Calculated properties

r²SCAN+rVV10 run on Th2N2Te [I4/mmm] finished: cell volume V (Z = 2) = 218.6 Å³